Simulation summary

* BiF3 (bismuth fluoride) (No. 44): r2SCAN+rVV10 shifted to the HSE06 gap refractive index n_a at 589 nm 1.86, index of refraction along b at a wavelength of 589 nm 1.83, c-axis refractive index at 589 nm 1.79; vs observed: BiF3 (phase not stated): refractive index = 1.74 (at 589 nm)